Calculated properties

DFT (PBEsol) predicts that IrY2Zn (P4/mmm) has a unit cell volume of 82.53 Å³ and a number of atoms in the cell of 4.

MACE-MPA-0 (machine-learned potential) predicts that Al2HfO6Sr (Imm2) has a unit cell volume of 212.1 Å³ and a number of atoms in the cell of 20.